Simulation summary

AgCuZnSnSe₄ (space group No. 82) by r2SCAN with spin–orbit coupling (remark: The undoped crystal's own electrons and holes change the coefficient by 10 μV/K or more up to 10¹⁸ per cm³ at 300 K, up to 10¹⁹ at 600 K and up to 10²⁰ at 900 K, and the second set's often at heavier doping and lower temperature too. Those values, of which some even have their sign reversed, hang on the gap, and on giving electrons and holes the same relaxation time. r2SCAN usually makes a gap too narrow. HSE06 gives these bands a gap of 0.75 eV) → undoped Seebeck coefficient (300 K) -157 μV/K, undoped Seebeck coefficient (600 K) -99 μV/K, undoped Seebeck coefficient (900 K) -88 μV/K